Calculated properties

We ran r²SCAN+SOC on NbO$_2$ (niobium dioxide) (I4$_1$/a) (remark: The undoped crystal's own electrons and holes change the coefficient by 10 μV/K or more up to 10¹⁹ per cm³ at 600 K and up to 10²⁰ at 900 K, and the second set's often at heavier doping and lower temperature too. Those values, of which some even have their sign reversed, hang on the gap, and on giving electrons and holes the same relaxation time. r2SCAN usually makes a gap too narrow. HSE06 gives these bands a gap of 1.27 eV) and found that its undoped carriers of each sign (300 K) is 8.5e+15 per cm³, its undoped carriers of each sign (600 K) is 3.2e+18 per cm³ and its undoped carriers of each sign (900 K) is 3.2e+19 per cm³.
We ran HSE06+SOC on holes in Mg3BN3 (P63/mmc) and found that its Seebeck coefficient at 900 K (doping 1e+18 per cm³) is 818 μV/K, its Seebeck coefficient at 900 K (doping 1e+19 per cm³) is 620 μV/K, its Seebeck coefficient at 900 K (doping 1e+20 per cm³) is 421 μV/K and its Seebeck coefficient at 900 K (doping 1e+21 per cm³) is 225 μV/K.
We ran r2SCAN on Ag$_3$PtHf$_2$ (P4mm) and found that its net magnetic moment is 0.00 μB/atom.
When IrRhCrW (Pmmm) is calculated with r2SCAN, the largest spin moment within a sphere is 2.02 μB.
We ran r²SCAN+rVV10 shifted to the HSE06 gap on CaGa2Br8 (C2/m) and found that its onset of direct absorption at 1 per μm is 4.39 eV, its calculated onset above band gap is 0.09 eV, its onset of direct absorption at 10 per μm is 5.20 eV, its direct absorption at 589 nm is 0.00 per μm and its efficiency of an ideal solar cell 0.5 μm thick by direct absorption is 0.0 %.
We ran derived from a search for surface states (r²SCAN) on SrGe$_2$O$_5$ (Cmce) and found that its share of the crystal's semilocal gap that the face keeps is 100 %.
When a hexagonal ZrB$_2$(11$\bar{2}$0)/rhombohedral CaPdF$_6$(01$\bar{1}$2) stack is calculated with r²SCAN+rVV10, the shortest distance across is 1.46 Å and the interface dipole is -2.50 eV.
When U$_2$CoS$_5$ (C2/c) (at 300 K) is calculated with r2SCAN, the frequency below which heat is carried in 100 nm grains (50%) is 41 cm-1 and the frequency below which heat is carried in 100 nm grains (90%) is 188 cm-1.
When a PbSnO$_3$/BiScO$_3$ heterostructure (substrate: BiScO$_3$(001)) is calculated with a dielectric-dependent hybrid+SOC (remark: this method failed a lab check: barrier for electrons), the electron barrier from the first layer into the second is 0.616 eV.
We ran r2SCAN on SnTiMg$_2$ (P4/mmm) and found that its calculated band gap with spin-orbit coupling is 0.00 eV.
We ran r²SCAN+D3(BJ)-ATM on a neutral N vacancy (site 6 of 6) in Zr2Ti3NbN6 (Pmm2) (48-atom cell, from the pure elements) and found that its formation energy is 2.71 eV.
When C4H6O4 (P21/c) is calculated with r²SCAN+rVV10, the highest phonon frequency is 3097 cm-1, the highest longitudinal phonon frequency at gamma is 3097 cm-1, the mean phonon frequency is 1122 cm-1, the Debye temperature of the mean phonon frequency is 2152 K, the widest phonon gap is 1104 cm-1 and the zero point energy is 208.6 meV/atom.
When MnCo$_4$AgSe$_8$ (F$\bar{4}$3m) is calculated with r2SCAN, the density is 6.452 g/cm³, the mean distance to the nearest neighbour is 2.401 Å, the lattice constant a is 10.20 Å and the mean distance from the Co site to its 6 nearest neighbours is 2.396 Å.
When the (11$\bar{2}$0) surface of Co$_4$Fe$_3$Ge$_2$ (P$\bar{3}$m1) is calculated with r2SCAN, the surface energy is 1.98 J/m2.
When PuNTe (P4/nmm) (+2% biaxial strain in the (001) plane) is calculated with LDA, the density of states within about 0.2 eV of the Fermi level is 1.926 states/eV per atom, the spin polarisation near the Fermi level is 75.05 % and the largest spin moment on one atom is 3.373 μB.
We ran optB88-vdW on CBr$_4$N$_2$S$_3$ (Pna2$_1$) and found that its lowest optical phonon at the zone centre (negative if imaginary) is 28.48 cm⁻¹.
When the C$_{O}$-La$_{Zr}$ associate in HfZrO$_4$ (HZO) (Pc) (an ordered alloy) is calculated with HSE06, the binding energy (positive if they attract) (C_O(+2) + La_Zr(-1) → C_O–La_Zr(+1)) is 0.94 eV, the binding energy (positive if they attract) (C_O(+1) + La_Zr(-1) → C_O–La_Zr(0)) is 0.81 eV, the binding energy (positive if they attract) (C_O(0) + La_Zr(-1) → C_O–La_Zr(-1)) is 0.59 eV and the binding energy (positive if they attract) (C_O(-2) + La_Zr(-1) → C_O–La_Zr(-3)) is -0.87 eV.
When interstitial H in Sr2MgMoO6 (I4/m) is calculated with r²SCAN with HSE06 band edges (remark: further charges may be stable), the emission width at 300 K (hole capture at charge 0) is 0.65 eV.
We ran r²SCAN+rVV10 on a cubic Mg$_3$NF$_3$(100)/cubic NaBr(100) stack and found that its work of separation is 0.749 J/m², its shortest distance across is 2.61 Å and its interface dipole is -1.15 eV.
We ran r2SCAN on Rb$_2$SiSb$_2$ (Ibam) and found that its bulk modulus is 17 GPa.
When Zn$_5$Cd$_2$MgSe$_8$ (P3m1) is calculated with PBEsol (remark: doubtful), the mean electronic relative permittivity is 7.079, the mean lattice thermal conductivity at 300 K is 5.104 W/(m K), the lattice thermal conductivity across the c axis at 300 K is 5.848 W/(m K), the lattice thermal conductivity along the c axis at 300 K is 3.615 W/(m K), the mean lattice thermal conductivity at 300 K with a single isotope of each element is 5.277 W/(m K) and the long-wavelength refractive index (mean over directions) is 2.661.
When cadmium silicon phosphide chalcopyrite is calculated with r2SCAN, the band gap's slope at 300 K (by vibrations at a fixed lattice) is -0.28 meV/K, the band gap's zero point shift (by vibrations at a fixed lattice) is -65 meV and the band gap's shift at 300 K (by vibrations at a fixed lattice) is -119 meV.
When Ta3TiRh4 (I4/mmm) is calculated with PBEsol, the lowest optical phonon at the zone centre (negative if imaginary) is 72.89 cm⁻¹.
We ran WC on Cs2AuRhF6 (Fm-3m) and found that its calculated band gap is 0.56 eV.